First-principles data

We ran DFT (PBEsol) on MgZn3S4 (P-43m) and found that its unit cell volume is 160.1 Å³ and its number of formula units Z is 1.

We ran r2SCAN+rVV10 on ZrGeTe3Se (P21/m) and found that its unit cell volume (12 atoms) is 350.3 Å³.

We ran PET-MAD-S 1.6 (machine-learned potential) on AgYSSe (R-3m) and found that its unit cell volume (hexagonal axes, 24 atoms) is 563.0 Å³.

When NiTaTe5 (Cmcm) is calculated with rVV10, the unit cell volume (28 atoms) is 777.3 Å³.

We ran GFN1-xTB (tight binding) on AlIn2GaP4 (P-42m) and found that its unit cell volume is 190.8 Å³ and its number of atoms in the cell is 8.

We ran DFT (PBEsol) on BaLaZnNbO6 (P1) and found that its unit cell volume is 130.4 Å³ and its number of formula units Z is 1.

We ran TM on Au2Ni (Cmcm) and found that its unit cell volume is 178.7 Å³, its number of formula units Z is 4 and its volume per atom is 14.89 Å³.

We ran SevenNet-l3i5 (machine-learned potential) on AlMoWTi (F-43m) and found that its unit cell volume (16 atoms) is 251.0 Å³ and its volume per atom is 15.68 Å³.

We ran DFT (PBEsol) on Zn4GeBr4 (P-43m) and found that its unit cell volume (9 atoms) is 237.7 Å³ and its volume per atom is 26.41 Å³.

We ran r2SCAN+rVV10 on (NH4)2C4N12 (C2/m) and found that its unit cell volume (Z = 2) is 498.7 Å³.

We ran HSE06 hybrid DFT on ScNaO2 (P6_3/mmc) and found that its unit cell volume is 94.19 Å³, its number of formula units Z is 2 and its volume per atom is 11.77 Å³.

We ran HSE06 hybrid DFT on Cu2AgAsO4 (I-42m) (remark: doubtful: it relaxed to a cell whose proportions differ from the given one's by over 8%) and found that its unit cell volume is 208.5 Å³ and its number of formula units Z is 2.

When zinc silicon nitride (P3m1) is calculated with revPBE+D3(BJ), the unit cell volume (4 atoms) is 41.42 Å³.

When CaSr4Si2 (C2/c) is calculated with r2SCAN meta-GGA, the unit cell volume (28 atoms) is 1005 Å³ and the volume per atom is 35.90 Å³.

We ran HSE06 hybrid DFT on Hf6ZrTiN2 (P4/mmm) and found that its unit cell volume is 179.9 Å³ and its number of atoms in the cell is 10.

When GaIn2 (Fmmm) is calculated with PET-OMAD-S (machine-learned potential) (remark: doubtful), the unit cell volume is 277.1 Å³ and the number of formula units Z is 4.